Ra3Sb2O8 (space group R-3m) by DFT-r2SCAN => cell volume V (hexagonal axes) 725.8 Å³, number of formula units Z 3, volume per atom 18.61 Å³
ZnFeP2O7 (space group P-1) by r2SCAN+U => cell volume V 254.3 Å³, number of formula units Z 2, volume per atom 11.56 Å³